compound	space group	theory	result
Ni5In3	Cmmm	DFT (r2SCAN)	single-crystal elastic constant C44 39.7 GPa; single-crystal elastic constant C55 63.1 GPa; single-crystal elastic constant C66 85.8 GPa
BaAu2InSe4	I222	r²SCAN+rVV10	single-crystal elastic constant C11 91.4 GPa; single-crystal elastic constant C12 42.1 GPa; single-crystal elastic constant C13 26.5 GPa; single-crystal elastic constant C22 62.0 GPa; single-crystal elastic constant C23 25.3 GPa; single-crystal elastic constant C33 50.4 GPa
La8ZnSi2	C2/m	DFT (r2SCAN)	single-crystal elastic constant C44 28.3 GPa; single-crystal elastic constant C55 7.1 GPa; single-crystal elastic constant C66 22.7 GPa; single-crystal elastic constant C15 -8.1 GPa; single-crystal elastic constant C25 -0.6 GPa; single-crystal elastic constant C35 3.7 GPa
GaPt4Sr2Ge3	P-4m2	DFT (r2SCAN)	single-crystal elastic constant C11 160 GPa; single-crystal elastic constant C12 59.9 GPa; single-crystal elastic constant C13 104 GPa; single-crystal elastic constant C33 149 GPa; single-crystal elastic constant C44 39.0 GPa; single-crystal elastic constant C66 7.0 GPa